We ran r2SCAN+rVV10 on tetragonal Sr-Mg-Ag-Bi compound Sr2MgAg3Bi4 [P-4m2] and found that its plasma frequency is 3.98 eV, its rms Fermi velocity is 11.2 ×10⁵ m/s, its resistivity times mean free path is 38.7 ×10⁻¹⁶ Ω m², its lowest plasma frequency is 0.83 eV, its highest plasma frequency is 4.84 eV and its resistivity times mean free path along best axis is 26.5 ×10⁻¹⁶ Ω m². We ran r²SCAN on TiNbMnRh [P4mm] and found that its plasma frequency is 3.20 eV, its rms Fermi velocity is 3.63 ×10⁵ m/s, its resistivity times mean free path is 19.0 ×10⁻¹⁶ Ω m², its lowest plasma frequency is 1.14 eV, its highest plasma frequency is 3.84 eV and its resistivity times mean free path along best axis is 13.2 ×10⁻¹⁶ Ω m². When CaPtZn2 [Cmcm] is calculated with r²SCAN, the plasma frequency is 4.81 eV, the rms Fermi velocity is 5.84 ×10⁵ m/s, the resistivity times mean free path is 14.3 ×10⁻¹⁶ Ω m², the lowest plasma frequency is 3.29 eV, the highest plasma frequency is 5.84 eV and the resistivity times mean free path along best axis is 11.0 ×10⁻¹⁶ Ω m². When monoclinic Mg-Ag-Al compound Mg2Ag2Al [C2/c] is calculated with r²SCAN, the plasma frequency is 6.21 eV, the rms Fermi velocity is 10.1 ×10⁵ m/s, the resistivity times mean free path is 13.6 ×10⁻¹⁶ Ω m², the lowest plasma frequency is 5.70 eV, the highest plasma frequency is 6.54 eV and the resistivity times mean free path along best axis is 12.5 ×10⁻¹⁶ Ω m². We ran r²SCAN on Ti4NiC2 [Cmcm] and found that its plasma frequency is 3.15 eV, its rms Fermi velocity is 3.19 ×10⁵ m/s, its resistivity times mean free path is 16.4 ×10⁻¹⁶ Ω m², its lowest plasma frequency is 1.54 eV, its highest plasma frequency is 4.67 eV and its resistivity times mean free path along best axis is 7.88 ×10⁻¹⁶ Ω m². When La2Ge [P-62m] is calculated with r²SCAN, the plasma frequency is 1.80 eV, the rms Fermi velocity is 2.31 ×10⁵ m/s, the resistivity times mean free path is 38.9 ×10⁻¹⁶ Ω m², the lowest plasma frequency is 1.49 eV, the highest plasma frequency is 2.29 eV and the resistivity times mean free path along best axis is 24.2 ×10⁻¹⁶ Ω m². We ran r2SCAN+U+rVV10 on trigonal RbCaMn2Br8 (rubidium calcium manganese bromide) [P-3] and found that its plasma frequency is 0.78 eV, its rms Fermi velocity is 0.95 ×10⁵ m/s, its resistivity times mean free path is 84.8 ×10⁻¹⁶ Ω m², its lowest plasma frequency is 0.72 eV, its highest plasma frequency is 0.81 eV and its resistivity times mean free path along best axis is 81.0 ×10⁻¹⁶ Ω m². We ran r²SCAN on cubic Gd-Tl compound GdTl3 [Pm-3m] and found that its plasma frequency is 5.47 eV, its rms Fermi velocity is 7.62 ×10⁵ m/s and its resistivity times mean free path is 13.8 ×10⁻¹⁶ Ω m². When monoclinic Mg-Ag-Zn compound Mg2Ag4Zn3 [C2/m] is calculated with r²SCAN, the plasma frequency is 7.75 eV, the rms Fermi velocity is 12.5 ×10⁵ m/s, the resistivity times mean free path is 10.5 ×10⁻¹⁶ Ω m², the lowest plasma frequency is 6.89 eV, the highest plasma frequency is 8.20 eV and the resistivity times mean free path along best axis is 9.57 ×10⁻¹⁶ Ω m². We ran r²SCAN on orthorhombic Ta2P5 (tantalum phosphide) [Pnma] and found that its plasma frequency is 2.48 eV, its rms Fermi velocity is 2.83 ×10⁵ m/s, its resistivity times mean free path is 25.5 ×10⁻¹⁶ Ω m², its lowest plasma frequency is 2.21 eV, its highest plasma frequency is 2.62 eV and its resistivity times mean free path along best axis is 22.1 ×10⁻¹⁶ Ω m². We ran r²SCAN on monoclinic Ag-Ga-Al compound AgGaAl [C2/m] and found that its plasma frequency is 6.86 eV, its rms Fermi velocity is 10.8 ×10⁵ m/s, its resistivity times mean free path is 12.0 ×10⁻¹⁶ Ω m², its lowest plasma frequency is 5.91 eV, its highest plasma frequency is 7.53 eV and its resistivity times mean free path along best axis is 10.1 ×10⁻¹⁶ Ω m². When orthorhombic Ti-Rh-Cu compound Ti3Rh2Cu [Cmmm] is calculated with r²SCAN, the plasma frequency is 3.94 eV, the rms Fermi velocity is 3.51 ×10⁵ m/s, the resistivity times mean free path is 11.6 ×10⁻¹⁶ Ω m², the lowest plasma frequency is 3.27 eV, the highest plasma frequency is 4.55 eV and the resistivity times mean free path along best axis is 8.92 ×10⁻¹⁶ Ω m². When Ta2FeIr9 [P4/mmm] is calculated with r²SCAN, the plasma frequency is 4.56 eV, the rms Fermi velocity is 4.81 ×10⁵ m/s, the resistivity times mean free path is 12.5 ×10⁻¹⁶ Ω m², the lowest plasma frequency is 3.37 eV, the highest plasma frequency is 5.06 eV and the resistivity times mean free path along best axis is 10.0 ×10⁻¹⁶ Ω m². We ran r²SCAN on orthorhombic Sc2Pt4InSi (scandium platinum indium silicide) [Amm2] and found that its plasma frequency is 3.16 eV, its rms Fermi velocity is 5.27 ×10⁵ m/s, its resistivity times mean free path is 28.3 ×10⁻¹⁶ Ω m², its lowest plasma frequency is 2.09 eV, its highest plasma frequency is 4.61 eV and its resistivity times mean free path along best axis is 14.1 ×10⁻¹⁶ Ω m². We ran r²SCAN on cubic Ca-Pt-Cd compound Ca3Pt4Cd8 [Fm-3m] and found that its plasma frequency is 3.20 eV, its rms Fermi velocity is 4.12 ×10⁵ m/s and its resistivity times mean free path is 22.1 ×10⁻¹⁶ Ω m². We ran r²SCAN on monoclinic Pd-Zn-In compound Pd8ZnIn2 [C2/m] and found that its plasma frequency is 4.72 eV, its rms Fermi velocity is 6.10 ×10⁵ m/s, its resistivity times mean free path is 14.7 ×10⁻¹⁶ Ω m², its lowest plasma frequency is 4.16 eV, its highest plasma frequency is 5.26 eV and its resistivity times mean free path along best axis is 12.4 ×10⁻¹⁶ Ω m².